the study of adsorption in BEEF-vdW (on RPBE's structures) predicts that a (0001) slab of AgTiB (space group P-3m1) (slab: large) has a BEEF-vdW ensemble standard deviation of the CO adsorption energy of 0.14 eV.